Computed values

Formula	Symmetry	Method	Remark	Total magnetic moment [μB per formula unit]
orthorhombic TlRh$_{2}$As$_{2}$	Amm2, #38	r2SCAN	-	0.00
monoclinic SiH$_{4}$ (silane)	P2$_{1}$/c, #14	r2SCAN	-	0.00
orthorhombic TiPtO$_{4}$	Cmmm, #65	r2SCAN	-	0.00
trigonal SnVSe$_{4}$	P-3m1, #164	LDA	another spin order may be lower	1.09
NaCrSe2	R-3m	revPBE	-	3.0
BaNi3Cu2	P6/mmm	r2SCAN	-	0.64
Lu3Ni3Al3H2	P-62m	r2SCAN	-	0.00
cubic Be$_{2}$CuMn	Fm-3m, #225	r2SCAN	-	3.45
ZrCoSn	P-62m	r2SCAN	-	0.00
triclinic Ru$_{7}$La$_{3}$	P-1, #2	r2SCAN	the magnetic order is undecided	0.00
Co2PtNi4	Imm2	r2SCAN	another spin order may be lower	6.97